Computed values

Formula & Space group & Functional & Weighted electron mobility, the mobility times the density-of-states mass to the power 3/2 [cm²/(V s)] & Electron mobility along c, where the crystal is tetragonal, trigonal or hexagonal [cm²/(V s)] \\
\hline
1T-platinum disulfide & P$\bar{3}$m1, trigonal & PBEsol, with HSE06's band energies & 720 & 380 \\